| compound | space group | functional | result |
|---|---|---|---|
| NbRu2Al | P4/mmm, #123 | DFT (LDA) | volume of the unit cell 56.53 Å³; number of formula units Z 1 |
| TaSeO5 | P1 | DFT-r2SCAN | volume of the conventional unit cell (14 atoms) 216.9 Å³ |
| W3Pt | Pm-3n, #223 | EAM (force field) | unit cell volume (8 atoms) 132.5 Å³; volume per atom 16.56 Å³ |
| Na2CeO3 | C2/c, #15 | DFT-HSE06 | volume of the unit cell 683.5 Å³; number of atoms in the cell 48 |
| BeHgS2 | R3m, #160 | DFT-PBEsol | unit-cell volume (hexagonal axes, 12 atoms) 230.5 Å³; volume per atom 19.21 Å³ |
| RbCdBr3 | Pnma, #62 | r2SCAN+rVV10 | volume of the unit cell 614.8 Å³; number of formula units Z 4 |
| IrCo2GeSi2 | Amm2, #38 | PET-OMat-S (machine-learned potential) | unit-cell volume (Z = 2) 148.5 Å³ |
| hexagonal PdTe | - | r2SCAN+rVV10 | volume of the conventional unit cell (Z = 2) 86.11 Å³ |
| PaMnC2 | P4/nmm | DFT-PBEsol | unit cell volume 91.44 Å³; number of formula units Z 2; volume per atom 11.43 Å³ |
| double perovskite Sr2CuWO6 | - | DFT-r2SCAN | unit cell volume 249.8 Å³; number of formula units Z 2 |
| MnPtNi4 | P2/m, #10 | DFT-HSE06 | unit cell volume (6 atoms) 75.61 Å³; volume per atom 12.60 Å³ |
| Hf5SnN6 | C2/m, #12 | MACE-MPA-0 (machine-learned potential) | cell volume V (Z = 2) 290.8 Å³ |
| NbC | P-6m2 | DFT-PBEsol | cell volume 22.70 Å³; number of formula units Z 1; volume per atom 11.35 Å³ |
| InTa3N6 | R3, #146 | DFT-r2SCAN | unit cell volume (hexagonal axes, 30 atoms) 358.2 Å³; volume per atom 11.94 Å³ |
| MnN2Se2 | P-3m1, #164 | r2SCAN+rVV10 | volume of the conventional unit cell 107.0 Å³; number of formula units Z 1; volume per atom 21.40 Å³ |
| Ir2Cu3 | R-3m, #166 | DFT-PBEsol | volume of the unit cell (hexagonal axes, 15 atoms) 190.7 Å³ |